When ordered AuAl0.5Ga0.5Se2 (I-4) is calculated with HSE06, the lowest photon energy hν with α ≥ 10 μm⁻¹ is 2.516 eV, the reflectance R at λ = 589 nm is 24.82 %, the optical constant n at 589 nm is 2.965, the Im(ñ) at 589 nm is 0.233, the optical constant n at 193 nm is 2.364 and the Im(ñ) at 193 nm is 1.409.

We ran revTPSS on Ga2TiO5 (Cmcm) and found that its lowest photon energy hν with α ≥ 10 μm⁻¹ is 3.592 eV, its reflectance R at λ = 589 nm is 15.66 %, its optical constant n at 589 nm is 2.310, its Im(ñ) at 589 nm is 0.000, its optical constant n at 193 nm is 2.355 and its Im(ñ) at 193 nm is 1.475.

We ran evGW0@r²SCAN on ordered In0.375Ga0.5Al0.125N (Pm) and found that its lowest photon energy hν with α ≥ 10 μm⁻¹ is 3.282 eV, its reflectance R at λ = 589 nm is 19.59 %, its optical constant n at 589 nm is 2.579, its Im(ñ) at 589 nm is 0.140, its optical constant n at 193 nm is 2.538 and its Im(ñ) at 193 nm is 1.044.

We ran TASK on a neutral Ge-on-Sn antisite in HfSn2GeO8 (Immm) (24-atom cell) and found that its lowest photon energy hν with α ≥ 10 μm⁻¹ is 5.205 eV, its reflectance R at λ = 589 nm is 10.03 %, its optical constant n at 589 nm is 1.927, its Im(ñ) at 589 nm is 0.000, its optical constant n at 193 nm is 2.186 and its Im(ñ) at 193 nm is 0.414.

We ran evGW0@r²SCAN on double perovskite Ba2YSbO6 (Fm-3m) and found that its lowest photon energy hν with α ≥ 10 μm⁻¹ is 7.359 eV, its reflectance R at λ = 589 nm is 9.484 %, its optical constant n at 589 nm is 1.890, its Im(ñ) at 589 nm is 0.000, its optical constant n at 193 nm is 2.250 and its Im(ñ) at 193 nm is 0.000.

We ran PBEsol on SnTiO3 (R-3c) and found that its lowest photon energy hν with α ≥ 10 μm⁻¹ is 2.091 eV, its reflectance R at λ = 589 nm is 35.72 %, its optical constant n at 589 nm is 3.904 and its Im(ñ) at 589 nm is 0.495.

When SrCuSeF (P4/nmm) (+1.5% biaxial strain in the (001) plane) is calculated with r2SCAN, the lowest photon energy hν with α ≥ 10 μm⁻¹ is 2.911 eV, the reflectance R at λ = 589 nm is 20.43 %, the optical constant n at 589 nm is 2.645, the Im(ñ) at 589 nm is 0.103, the optical constant n at 193 nm is 2.853 and the Im(ñ) at 193 nm is 1.434.

We ran ωB97X on HSbSe2 (C2/m) and found that its lowest photon energy hν with α ≥ 10 μm⁻¹ is 6.076 eV, its reflectance R at λ = 589 nm is 16.95 %, its optical constant n at 589 nm is 2.400, its Im(ñ) at 589 nm is 0.000, its optical constant n at 193 nm is 3.548 and its Im(ñ) at 193 nm is 0.239.